Computed values

| Formula | Symmetry | Method | L* (CIELAB colour) | a* | CIELAB yellow-blue coordinate b* | Chroma C* |
|---|---|---|---|---|---|---|
| BaPdZn | P-6m2 | r²SCAN | 79 | -2 | 9 | 9 |
| Ta2GeC | P63/mmc | r²SCAN | 77 | 2 | 2 | 2 |
| Y3NiAl | #62 | r²SCAN | 79 | 0.00 | 0.00 | 0.00 |
| ordered YGe0.5Si0.5 | #38 | r²SCAN | 70 | 2 | -5 | 6 |